| formula | symmetry | system | measured | theory | remark | result |
|---|---|---|---|---|---|---|
| CeCo2Si2 | I4/mmm | (105) surface | - | r2SCAN | - | specific surface energy 1.7 J/m^2 |
| cubic UV2Al20 intermetallic | Fd-3m, cubic | (110) face, terminated by 2 Al, with VAl beneath and, on the other side, terminated by 5 Al, with UVAl5 beneath | - | r2SCAN | - | averaged surface energy E_surf 1.40 J/m^2; isotropic part of the mean tensile surface stress 1.9 N/m |
| trigonal magnesium cadmium telluride (MgCdTe2) | P3m1, trigonal | - | - | r²SCAN+rVV10 | - | average net Bader charge per Mg atom 1.62 e; average net Bader charge per Cd atom 0.61 e; average net Bader charge per Te atom -1.12 e |
| monoclinic rubidium lead sulfide (Rb2Pb2S3) | C2/c, monoclinic | - | - | r²SCAN+rVV10 | - | average net Bader charge per Rb atom 0.80 e; average net Bader charge per Pb atom 0.84 e; average net Bader charge per S atom -1.09 e |
| rhombohedral dysprosium yttrium silicide (DyY2Si6) | R-3m, rhombohedral | - | - | PET-OMat-S (machine-learned potential) | - | polycrystalline shear modulus in the Voigt-Reuss-Hill approximation 14.00 GPa; VRH Young's modulus 39.69 GPa; elastic stiffness c11 98.15 GPa; elastic stiffness c12 94.66 GPa; elastic stiffness c13 57.16 GPa; elastic stiffness c33 114.1 GPa |
| Y2PtSi | Amm2 | - | - | r2SCAN | - | shear modulus 42.9 GPa; elastic modulus (E) 112 GPa; ν 0.31; density 7.46 g/cm^3; inverse volume compressibility 97.6 GPa; universal elastic anisotropy index 0.51 |
| CaTa2O6 | Pnma | on the r2SCAN structure | CaTa2O6 (phase not stated): band gap = 4.0 eV | r²SCAN with independent particles and HSE06's gap, where absorption reaches 1 per μm | - | calculated E_g (optical) 5.30 eV |
| LiBa3Os2O9 | P63/mmc | - | - | r2SCAN | - | EFG V_zz (Li) 0.02 ×10²¹ V/m² |
| hafnium zirconium oxide (HfZrO4) | Cmmm, orthorhombic | Fe_Hf defect | - | HSE06 | further charges may be stable | zero-phonon line energy E_ZPL for capture of a hole by the defect with charge -2 2.98 eV; lattice relaxation energy for hole capture by the -2 charge state 1.10 eV; mean phonon energy ħω for hole capture at q = -2 71 meV; lower-bound Huang-Rhys factor for capture of a hole by the defect with charge -2 15.6; classical barrier ΔE_b for non-radiative hole capture in the -2 charge state 0.80 eV; peak photon energy emitted if hole capture by the -2 charge state is radiative 1.88 eV |
| Ag(001) deposited on Si-ended La2SiO5(010) | - | - | - | r²SCAN+rVV10 | this method failed a lab check: a work of adhesion's change between two substrates | separation work 0.69 J/m^2; work of adhesion (capped at twice the metal surface energy) 0.69 J/m^2; Young–Dupré contact angle 118 degrees |
| tetragonal zirconium iron platinum antimonide (Zr2FePtSb2) | I-42d, tetragonal | - | - | r2SCAN | - | maximum thickness-shear electromechanical coupling coefficient k² 1.8 %; maximum e_31,f 0.80 C/m2; max. energy harvesting FoM 2.5 GPa |
| rhombohedral sodium bismuth sulfide (NaBiS2) | R-3m, rhombohedral | - | - | r2SCAN | - | optical dielectric constant calculated with r2SCAN 7.69 |
| monoclinic thallium barium molybdenum chloride (Tl2BaMoCl8) | P2/m, monoclinic | - | - | r²SCAN+U+rVV10 | - | conduction-band effective mass normal to the (001) plane 1.3 m0; electron effective mass along b 2.5 m0; electron effective mass m_e* along the a direction 4.0 m0 |
| orthorhombic Sc4Zn3CdSn4 intermetallic | Imm2, orthorhombic | - | - | HSE06 | - | ΔH_f -0.4 eV per atom |
| PF5 | P63/mmc | - | - | r²SCAN+rVV10 | - | EFG V_zz (P) -1.46 ×10²¹ V/m²; asymmetry parameter of the electric field gradient at P 0.00 |
| rhombohedral Mg2AgAl3 intermetallic | R-3m, rhombohedral | - | - | r2SCAN | - | Drude plasma energy ħΩ_p 6.96 eV; root-mean-square Fermi velocity 9.45 ×10⁵ m/s; bulk resistivity × electron mean free path 10.2 ×10⁻¹⁶ Ω m²; plasma frequency along the direction where it is lowest 5.43 eV; largest principal value of ω_p 7.61 eV; ρ × λ (best axis) 8.71 ×10⁻¹⁶ Ω m² |